With r²SCAN, we obtain for NiZnGe (Cmce) a unit cell volume of 345.8 Å³ and a number of atoms in the cell of 24.
Calculations on Sc$_{5}$MnCu$_{4}$ (P4/mmm) with r²SCAN yield a unit cell volume (Z = 1) of 174.5 Å³.
With SevenNet-l3i5 (machine-learned potential), we obtain for RuIr$_{2}$NbO$_{8}$ (Cmm2) a unit cell volume of 270.0 Å³ and a number of formula units Z of 2.
With GGA-PBEsol, we obtain for HoCsSe$_{2}$ (R-3m) a unit cell volume (hexagonal axes, 12 atoms) of 374.4 Å³ and a volume per atom of 31.20 Å³.
Calculations on orthorhombic LaInO3 (Pnma) with r²SCAN yield a unit cell volume (20 atoms) of 281.5 Å³.
With GGA-PBEsol, we obtain for Ge$_{2}$SnSSe$_{2}$ (I4mm) a unit cell volume (Z = 2) of 273.9 Å³ and a volume per atom of 22.82 Å³.
Calculations on MgLuAlO$_{4}$ (Imma) with r²SCAN yield a unit cell volume (Z = 4) of 322.4 Å³.
With GGA-PBE, we obtain for ZnTe (F-43m) a unit cell volume of 236.0 Å³, a number of atoms in the cell of 8 and a volume per atom of 29.50 Å³.
Calculations on Cd$_{3}$Te$_{2}$Se (Cmc2$_{1}$) with PBEsol+D3(BJ) yield a unit cell volume (24 atoms) of 746.2 Å³.
Calculations on Tm5S7 (C2/m) with r2SCAN+rVV10 yield a unit cell volume (24 atoms) of 515.0 Å³ and a volume per atom of 21.46 Å³.
With r²SCAN, we obtain for Zn2Sb3As (P21/c) a unit cell volume of 692.2 Å³ and a number of formula units Z of 4.
Calculations on Ba$_{2}$SSe (R-3m) with optB88-vdW yield a unit cell volume (hexagonal axes) of 414.9 Å³ and a number of formula units Z of 3.
Calculations on TiRu$_{2}$Ni$_{3}$Al$_{4}$ (P4mm) with SevenNet-0 (machine-learned potential) yield a unit cell volume of 130.0 Å³ and a number of atoms in the cell of 10.
With r²SCAN, we obtain for CuAu$_{3}$S$_{2}$ (R-3m) a unit cell volume (hexagonal axes, 18 atoms) of 419.2 Å³ and a volume per atom of 23.29 Å³.
With GGA-PBEsol, we obtain for TiO2(B) (C2/m) a unit cell volume (24 atoms) of 283.9 Å³.
With GGA-PBE, we obtain for Bi$_{2}$CdS$_{4}$ (I-42d) a unit cell volume of 757.9 Å³ and a number of atoms in the cell of 28.
Calculations on SnIn2Se2Te2 (I-4m2) with r²SCAN yield a unit cell volume of 409.7 Å³ and a number of formula units Z of 2.
Calculations on Nb$_{4}$Mo$_{3}$Pt (Pmmm) with HSEsol yield a unit cell volume (Z = 1) of 129.2 Å³.
Calculations on Ni2TaAl (Fm-3m) with optB86b-vdW yield a unit cell volume of 210.6 Å³ and a number of atoms in the cell of 16.
With r²SCAN, we obtain for Mg$_{2}$GeSe$_{4}$ (Fd-3m) a unit cell volume of 1288 Å³ and a number of formula units Z of 8.
With r2SCAN+rVV10, we obtain for Zn$_{3}$TeO$_{6}$ (R3) a unit cell volume (hexagonal axes) of 318.6 Å³ and a number of formula units Z of 3.
Calculations on ScOBr (Pmmn) with GGA-PBE yield a unit cell volume (Z = 2) of 139.1 Å³.
With r²SCAN, we obtain for Mg$_{2}$ZnO$_{3}$ (P-3m1) a unit cell volume of 56.46 Å³ and a number of atoms in the cell of 6.
With r²SCAN, we obtain for Cr$_{2}$(TeO$_{3}$)$_{3}$ (P6$_{3}$/m) a unit cell volume of 537.3 Å³ and a number of atoms in the cell of 28.
Calculations on Ga$_{8}$Te$_{3}$Se$_{3}$S$_{2}$ (Pm) with r2SCAN+D3(BJ) yield a unit cell volume of 414.8 Å³ and a number of atoms in the cell of 16.
Calculations on InGa$_{3}$P$_{3}$As (R3m) with r²SCAN yield a unit cell volume (hexagonal axes, 24 atoms) of 532.2 Å³.
Calculations on WO (P4$_{2}$/mmc) with r2SCAN+U yield a unit cell volume of 52.32 Å³ and a number of formula units Z of 2.
Calculations on LaRu$_{2}$P$_{2}$ (I4/mmm) with PET-OMAD-S (machine-learned potential) yield a unit cell volume of 170.7 Å³ and a number of atoms in the cell of 10.
Calculations on Ti$_{3}$Ni$_{2}$ (P-3m1) with GGA-PBEsol yield a unit cell volume of 74.25 Å³ and a number of formula units Z of 1.
With GFN1-xTB (tight binding), we obtain for SnSi$_{4}$C$_{2}$Ge$_{3}$ (Imm2) a unit cell volume of 359.9 Å³ and a number of atoms in the cell of 20.
Calculations on LiAgCuTaTe$_{4}$ (P222) with PET-OMAD-S (machine-learned potential) yield a unit cell volume (8 atoms) of 239.4 Å³ and a volume per atom of 29.93 Å³.
Calculations on CuGaGeTe4 (I-4) with r2SCAN+rVV10 yield a unit cell volume of 410.1 Å³ and a number of atoms in the cell of 14.